DFT results

Task: estimate the r²SCAN+rVV10 result for Ta3Si2 (tantalum silicide) [P4/mbm, #127].
Answer: unit cell volume (Z = 2) 155.2 Å³

Task: estimate the MACE-MPA-0 (machine-learned potential) result for Ti2TaNbNi2Al10 [I4/mmm, #139].
Answer: unit cell volume 483.7 Å³ and number of formula units Z 2

Task: estimate the N12 result for MgCu2GeSe4 [I-42m, #121].
Answer: cell volume V 357.9 Å³ and number of atoms in the cell 16

Task: estimate the GGA-PBEsol result for intermetallic Co2Rh3Al4 [Pmmm, #47].
Answer: volume of the conventional unit cell (Z = 1) 143.0 Å³

Q: What does GGA-PBE give for TiZrO4 (titanium zirconium oxide) [P21, #4]?
A: The unit-cell volume is 131.6 Å³ and the number of formula units Z is 2.

Q: What does GGA-PBEsol give for BaLa2FeO6 (barium lanthanum iron oxide) [R-3, #148]?
A: The cell volume (hexagonal axes) is 445.1 Å³, the number of formula units Z is 3 and the volume per atom is 14.84 Å³.

Q: What does HSE give for Cu2Au3Sn [C2/m] (remark: doubtful: it relaxed to a cell whose proportions differ from the given one's by over 8%)?
A: The unit cell volume (Z = 2) is 199.6 Å³.

Q: What does r²SCAN give for BaCu4O5 [P4/m]?
A: The volume of the conventional unit cell is 148.5 Å³ and the number of atoms in the cell is 10.